Simulation summary

compound  space group  functional  result
Co5PdSe12  C2/m  r2SCAN+rVV10  energy above the ground-state hull 62 meV per atom; atomisation energy per atom 3.73 eV per atom; density of states at the Fermi energy 0.54 per eV per atom; band-structure Sommerfeld coefficient γ_band 23.0 mJ/(mol K²); D_calc 6.69 g/cm^3
Mg₅RhPd₄  No. 123  r²SCAN  energy above the ground-state hull 6 meV per atom; atomisation energy per atom 3.73 eV per atom; density of states at the Fermi energy 0.27 per eV per atom; band-structure Sommerfeld coefficient γ_band 6.3 mJ/(mol K²); D_calc 6.98 g/cm^3
Sr₂Pd₄ZnSb₃  No. 115  r²SCAN  energy above the ground-state hull 20 meV per atom; atomisation energy per atom 3.73 eV per atom; density of states at the Fermi energy 0.40 per eV per atom; band-structure Sommerfeld coefficient γ_band 9.5 mJ/(mol K²); D_calc 7.65 g/cm^3; formation energy with SOC -0.812 eV per atom
Zr₅Ru₄Pt  No. 123  r²SCAN  energy above the ground-state hull 65 meV per atom; atomisation energy per atom 6.68 eV per atom; density of states at the Fermi energy 0.61 per eV per atom; band-structure Sommerfeld coefficient γ_band 14.5 mJ/(mol K²); D_calc 9.97 g/cm^3; formation energy with SOC -0.749 eV per atom
BaHg₄F₁₂  No. 229  r²SCAN  energy above the ground-state hull 36 meV per atom; atomisation energy per atom 2.73 eV per atom; density of states at the Fermi energy 0.29 per eV per atom; band-structure Sommerfeld coefficient γ_band 11.6 mJ/(mol K²); D_calc 5.74 g/cm^3; formation energy with SOC -1.879 eV per atom
Pd₂IrSe₂  No. 72  r²SCAN  energy above the ground-state hull 126 meV per atom; atomisation energy per atom 4.26 eV per atom; density of states at the Fermi energy 0.35 per eV per atom; band-structure Sommerfeld coefficient γ_band 4.15 mJ/(mol K²); D_calc 10.84 g/cm^3; formation energy with SOC -0.176 eV per atom
FePd₆Cu₅  No. 65  r²SCAN  energy above the ground-state hull 0.0 meV per atom; atomisation energy per atom 4.22 eV per atom; density of states at the Fermi energy 0.30 per eV per atom; band-structure Sommerfeld coefficient γ_band 8.5 mJ/(mol K²); D_calc 10.52 g/cm^3
Pd3Ag  I4/mmm  r²SCAN  energy above the ground-state hull 15 meV per atom; atomisation energy per atom 3.82 eV per atom; density of states at the Fermi energy 1.04 per eV per atom; band-structure Sommerfeld coefficient γ_band 9.84 mJ/(mol K²); D_calc 11.46 g/cm^3